DFT results

## AlSbO4 [Cmmm]
DFT-PBEsol results
unit cell volume: 123.4 Å³
number of atoms in the cell: 12

## SbAs2Te3I3 [C2/m]
r2SCAN+rVV10 results
cell volume V (36 atoms): 1194 Å³

## BaSrCaRuO6 [I-4]
DFT-HSE06 results
conventional cell volume: 279.7 Å³
number of formula units Z: 2

## neodymium osmium aluminum boride NdOs2Al2B [P4/mmm]
TM results
remark: doubtful: the cell isn't fully relaxed
unit cell volume (Z = 1): 97.01 Å³
volume per atom: 16.17 Å³

## KZn2BO3Cl2 [R32]
MS-B86bl results
conventional cell volume (hexagonal axes, 27 atoms): 599.1 Å³

## ytterbium silver platinum antimonide Yb4AgPt3Sb4 [P-43m]
PET-OMat-S (machine-learned potential) results
volume of the unit cell: 286.2 Å³
number of formula units Z: 1

## cristobalite-type boron arsenate
r2SCAN+rVV10 results
unit cell volume (12 atoms): 134.0 Å³

## calcium iron rhodium oxide Ca3FeRhO6 [R-3c]
r2SCAN+U results
volume of the conventional unit cell (hexagonal axes): 780.8 Å³
number of formula units Z: 6

## Al2B3N3P2 [I-4m2]
rSCAN results
cell volume V: 195.6 Å³
number of atoms in the cell: 20

## Zn5S3TeSe [P1]
Stillinger-Weber (force field) results
cell volume V (10 atoms): 222.5 Å³

## lanthanum lead telluride La3PbTe4 [Pm-3m]
rev-vdW-DF2 results
cell volume V (8 atoms): 278.5 Å³

## zinc-blende gallium phosphide [F-43m]
DFT (LDA) results
unit cell volume (Z = 4): 156.3 Å³

## KLiB2O4 [I-4]
SevenNet-0 (machine-learned potential) results
volume of the unit cell (16 atoms): 148.9 Å³
volume per atom: 9.307 Å³

## RbTaSI4 [C2]
vdW-DF3-opt2 results
unit cell volume: 511.2 Å³
number of atoms in the cell: 14

## francium gold sulfide FrAuS [Cmcm]
r2SCAN+rVV10 results
unit cell volume (12 atoms): 448.8 Å³
volume per atom: 37.40 Å³

## lanthanum lutetium potassium fluoride LaLuK2F8 [P4/mmm]
DFT-PBEsol results
volume of the unit cell: 376.3 Å³
number of formula units Z: 2

## SnV4Ge5 [I-4]
AM05 results
volume of the unit cell (20 atoms): 358.8 Å³

## cobalt nickel silicide Co3NiSi2 [Pm]
DFT-r2SCAN results
volume of the conventional unit cell (Z = 2): 125.9 Å³

## Ca2GeS3 [P-3m1]
r2SCAN+rVV10 results
volume of the conventional unit cell: 131.8 Å³
number of atoms in the cell: 6

## vanadium aluminum carbide MAX phase
DFT-PBEsol results
unit cell volume: 93.59 Å³
number of atoms in the cell: 8

## titanium molybdenum silicide TiMoSi4 [Amm2]
DFT-PBEsol results
volume of the conventional unit cell (Z = 2): 165.9 Å³
volume per atom: 13.83 Å³

## La2Ni2Zn [C2/c]
DFT-r2SCAN results
unit cell volume (20 atoms): 407.2 Å³

## Ba4AsBr2Cl3 [Imm2]
AM05 results
conventional cell volume: 756.4 Å³
number of atoms in the cell: 20

## Ti3CdN [Pm-3m]
DFT-PBEsol results
cell volume V: 70.70 Å³
number of formula units Z: 1